formula & symmetry & case & experiment & method & calculated bandgap [eV] \\
\hline
beta-Ga2O3 & C2/m & +3% biaxial strain in the (010) plane, other dimensions held & unstrained Ga2O3 (C2/m): band gap = 4.8 eV & DD-r²SCANH & 4.88 \\
LiMnAs & P4/nmm, tetragonal & (100) biaxial strain, ε = +1% & - & LDA & 0.00 \\